Computed values

1. LiCuO in I4/mmm: GGA-PBE unit cell volume (24 atoms) 280.6 Å³
2. Sr4AuAg3 in Pmm2: SevenNet-0 (machine-learned potential) unit-cell volume 255.2 Å³, number of formula units Z 1, volume per atom 31.90 Å³